formula & space group & theory & remark & result \\
\hline
manganese iron germanide (Mn3FeGe4) & R3 & r²SCAN & the magnetic order is undecided & magnetic moment 9.43 μB/formula unit \\
Mn2Rh3Ge & P-3m1 & PBEsol & - & net magnetisation 8.94 μB per formula unit \\
cesium strontium manganese bromide (Cs2SrMnBr6) & P-3m1 & HISS & other calculations of this phase find no net moment & magnetic moment per formula unit 5.0 μB \\
Ca2Sn intermetallic & P6_3/mmc & r²SCAN & - & net magnetic moment 0.00 μB per formula unit \\
BiAl(BO3)2 & C2 & HSEsol & - & total magnetic moment 0.00 μB/formula unit \\
Zn2Te3O8 & C2/c & HSE06+D3 & - & net moment 0.00 μB/formula unit \\
Cl2 I1 P1 Zn3 & Pm & r2SCAN+rVV10 & - & magnetic moment 0.00 μB/formula unit \\
Nb2W intermetallic & I4/mmm & r²SCAN & - & total magnetic moment per formula unit 0.00 μB \\